monoclinic Ra₄Pt₅Cd [No. 12]; GGA-PBEsol; shear modulus of elasticity: 25 GPa; Young modulus: 67 GPa
trigonal Ba₃Hf₂MnO₉ [No. 164]; LDA+U; magnetization M: 0.2 μB/atom